crystal  symmetry  functional  result
Ti$_{2}$NbZn$_{3}$  P4/mmm, No. 123  SevenNet-0 (machine-learned potential)  cell volume V (Z = 1) 93.34 Å³
Rh2GeAs  Pmn21  r2SCAN  unit-cell volume (Z = 2) 122.6 Å³
SbBiTeSe$_{2}$  Cm, No. 8  rVV10  cell volume V (Z = 4) 628.3 Å³
zirconium nitride  F$\bar{4}$3m, No. 216  LDA  unit cell volume 117.3 Å³; number of atoms in the cell 8; volume per atom 14.66 Å³
CaMn$_{4}$O$_{8}$  P$\bar{1}$, No. 2  r²SCAN+U  cell volume (Z = 1) 164.7 Å³; volume per atom 12.67 Å³
Nb$_{2}$CSb MAX phase  -  PBEsol  cell volume V 124.1 Å³; number of atoms in the cell 8; volume per atom 15.52 Å³
Cu$_{3}$Ag$_{2}$Sn  Amm2, No. 38  PBEsol  unit cell volume (Z = 2) 178.7 Å³; volume per atom 14.89 Å³
Rb$_{2}$LiIrI$_{4}$Br$_{2}$  C2/m, No. 12  PET-OMAD-S (machine-learned potential)  unit cell volume (Z = 2) 687.5 Å³
TiVMoPt  F$\bar{4}$3m, No. 216  r2SCAN  unit-cell volume 236.5 Å³; number of formula units Z 4
zinc-blende manganese telluride  -  r²SCANh  unit cell volume (Z = 4) 255.6 Å³
NbTaMo$_{4}$  Cmmm, No. 65  HSE06  volume of the unit cell 193.7 Å³; number of formula units Z 2
HfCrNO  R3m  PBE  unit cell volume (hexagonal axes) 126.4 Å³; number of formula units Z 3